Calculated properties

Formula  Space group  Method  Remark  Result
fcc Ar  -  DFT (LDA)  -  volume of the unit cell 120.2 Å³; number of atoms in the cell 4
rock-salt SnSe  Fm-3m, No. 225  rev-vdW-DF2  doubtful  unit cell volume (8 atoms) 218.4 Å³
RuCu4  R-3m  DFT-HSE06  -  cell volume (hexagonal axes) 185.5 Å³; number of atoms in the cell 15; volume per atom 12.36 Å³
BaSrI4  R-3m, No. 166  HSE12  -  volume of the conventional unit cell (hexagonal axes) 816.0 Å³; number of formula units Z 3; volume per atom 45.33 Å³
AlCoIrNi  Pmmm, No. 47  DFT-PBEsol  -  unit-cell volume (4 atoms) 47.96 Å³
Fe2Co7Pt  P3m1, No. 156  PET-OMat-S (machine-learned potential)  -  unit cell volume (Z = 1) 116.8 Å³
hexagonal PtPb  -  PET-OMAD-S (machine-learned potential)  -  unit cell volume (Z = 2) 87.84 Å³; volume per atom 21.96 Å³
MgAu2Se4  I4_1/a, No. 88  DFT-r2SCAN  -  volume of the conventional unit cell (28 atoms) 625.7 Å³
Ti2TaGe3  Cmmm, No. 65  DFT-PBEsol  -  cell volume V (Z = 2) 189.9 Å³; volume per atom 15.83 Å³
Zn3Al2Se6  R3, No. 146  DFT-r2SCAN  -  unit cell volume (hexagonal axes) 789.3 Å³; number of formula units Z 3
Ba2IrO4  I4/mmm  DFT-HSE06  -  unit cell volume (Z = 2) 211.9 Å³
UNiSi3  Cmmm, No. 65  DFT-r2SCAN  -  cell volume V 327.6 Å³; number of atoms in the cell 20; volume per atom 16.38 Å³